Simulation summary

Calculations on CaNiSi$_{2}$ (P6$_{3}$/mmc) with r2SCAN yield a ħω_p (intraband, unscreened) of 4.91 eV, a lowest bare plasma energy over all polarisations of 4.83 eV, a lowest plasmon energy ħω_pl of 15.71 eV, an opaque-surface solar absorptance α$_{sol}$ of 49 %, a luminous transmittance T$_{lum}$ for a 10 nm thin film of 37 % and a width of the energy range where the principal components of Re ε differ in sign of 0.00 eV.
With r2SCAN, we obtain for Y2AlSnC (P4/mmm) a ħω_p (intraband, unscreened) of 4.18 eV, a lowest bare plasma energy over all polarisations of 3.81 eV, a lowest plasmon energy ħω_pl of 14.30 eV, an opaque-surface solar absorptance α$_{sol}$ of 47 %, a luminous transmittance T$_{lum}$ for a 10 nm thin film of 27 % and a width of the energy range where the principal components of Re ε differ in sign of 0.00 eV.
Calculations on AgAu$_{3}$Si (Amm2) with r2SCAN yield a ħω_p (intraband, unscreened) of 4.44 eV, a lowest bare plasma energy over all polarisations of 3.55 eV, a plasmonic figure of merit −ε′/ε″ at 633 nm of 0.68, an opaque-surface solar absorptance α$_{sol}$ of 30 %, a luminous transmittance T$_{lum}$ for a 10 nm thin film of 25 % and a width of the energy range where the principal components of Re ε differ in sign of 0.00 eV.
Calculations on Pd5InS (P4/mmm) with r2SCAN yield a ħω_p (intraband, unscreened) of 3.20 eV, a lowest bare plasma energy over all polarisations of 3.09 eV, a plasmonic figure of merit −ε′/ε″ at 633 nm of 0.32, an opaque-surface solar absorptance α$_{sol}$ of 40 %, a luminous transmittance T$_{lum}$ for a 10 nm thin film of 24 % and a width of the energy range where the principal components of Re ε differ in sign of 0.00 eV.
Calculations on NiAs-type CrSb (P6$_{3}$/mmc) with r2SCAN yield a ħω_p (intraband, unscreened) of 2.98 eV, a lowest bare plasma energy over all polarisations of 2.91 eV, a lowest plasmon energy ħω_pl of 17.01 eV, an opaque-surface solar absorptance α$_{sol}$ of 50 %, a luminous transmittance T$_{lum}$ for a 10 nm thin film of 22 % and a width of the energy range where the principal components of Re ε differ in sign of 0.00 eV.
With r2SCAN+rVV10, we obtain for ReOF$_{3}$ (P4$_{2}$/mnm) a ħω_p (intraband, unscreened) of 3.75 eV, a lowest bare plasma energy over all polarisations of 0.03 eV, a lowest plasmon energy ħω_pl of 2.55 eV, an optical transparency window width ΔE above the plasmon of 0.70 eV and an opaque-surface solar absorptance α$_{sol}$ of 57 %.
With r2SCAN, we obtain for EuNiH3 (Pm-3m) a ħω_p (intraband, unscreened) of 4.17 eV, a lowest plasmon energy ħω_pl of 9.10 eV, an opaque-surface solar absorptance α$_{sol}$ of 53 %, a luminous transmittance T$_{lum}$ for a 10 nm thin film of 55 % and an interband ε$_{2}$ averaged over 800–2500 nm of 11.
Calculations on TaNbW (C2/m) with r2SCAN yield a ħω_p (intraband, unscreened) of 6.87 eV, a lowest bare plasma energy over all polarisations of 5.45 eV, a lowest plasmon energy ħω_pl of 23.14 eV, a plasmonic figure of merit −ε′/ε″ at 633 nm of 0.01, an opaque-surface solar absorptance α$_{sol}$ of 35 % and a luminous transmittance T$_{lum}$ for a 10 nm thin film of 21 %.